First-principles data

GGA-PBEsol predicts that Pd<sub>11</sub>Co<sub>14</sub>Lu<sub>3</sub> (P4/mmm) (remark: the magnetic order is undecided) has a maximum local magnetic moment of 1.89 μ_B, a magnetization of 0.79 T, a modulus of the electron spin polarization P(E<sub>F</sub>) of 66 % and an energy gain of the FM state over the most stable alternative spin configuration of 0.0 meV per magnetic atom.